Simulation summary

Compound  Space group  Method  Remark  Magnetic moment per atom [μB per atom]
HfZr2N4  P63/mmc  r2SCAN meta-GGA  -  0.00
monoclinic C$_{12}$H$_{11}$Cl$_2$MnN$_5$O  Cc  r²SCAN+rVV10  -  0.16
triclinic NiMoO$_4$  P$\bar{1}$  r²SCAN+U+rVV10  the magnetic order is undecided  0.33
Cd2ZnPuO6  R3  r2SCAN meta-GGA  -  0.00
cubic Li$_2$PdSi  F$\bar{4}$3m  r2SCAN meta-GGA  -  0.00
hexagonal SrFe$_3$Si$_2$  P6$_3$/mmc  r2SCAN meta-GGA  -  1.03
cubic TaMnFeGa  F$\bar{4}$3m  r2SCAN meta-GGA  -  1.24
orthorhombic SrCoO$_2$F  Pnma  r²SCAN+U  -  0.00
orthorhombic Mg$_5$Ni$_6$Ga  Immm  r2SCAN meta-GGA  -  0.14
rhombohedral Sr$_2$MgRuO$_6$  R$\bar{3}$  r2SCAN meta-GGA  -  0.20
tetragonal MnCo$_3$Fe$_2$Ni$_2$  P$\bar{4}$m2  HSE12s  not the ground state  2.08
cubic GdPdBi  F$\bar{4}$3m  RPBE  in its own antiferromagnetic order  0.00